First-principles data

When MoCoRh5Al intermetallic [Pmmm, no. 47] is calculated with PET-OMat-S (machine-learned potential), the volume of the unit cell (8 atoms) is 109.7 Å³ and the volume per atom is 13.71 Å³. We ran rVV10 on PdNb2S4Se2 [C2/m] and found that its volume of the unit cell (Z = 2) is 376.2 Å³. We ran r2SCAN on LaYAg2 intermetallic [P4/mmm, no. 123] and found that its volume of the unit cell is 102.6 Å³, its number of atoms in the cell is 4 and its volume per atom is 25.65 Å³. When yttrium gallium oxide (Y3GaO6) [R3, no. 146] is calculated with r2SCAN+D3(BJ)-ATM, the volume of the unit cell (hexagonal axes) is 389.8 Å³ and the number of atoms in the cell is 30. We ran r2SCAN on lutetium scandium rhodium boride (LuScRh8B8) [P-4m2, no. 115] and found that its volume of the unit cell is 204.1 Å³, its number of formula units Z is 1 and its volume per atom is 11.34 Å³. We ran SevenNet-l3i5 (machine-learned potential) on In2GaAlN4 [Cm] and found that its volume of the unit cell is 215.7 Å³ and its number of formula units Z is 2. When LaCoIn2Bi intermetallic [P4/mmm, no. 123] is calculated with r2SCAN+rVV10, the volume of the unit cell (5 atoms) is 126.1 Å³. We ran WC on Al2AsSb [P3m1, no. 156] and found that its volume of the unit cell (4 atoms) is 103.7 Å³.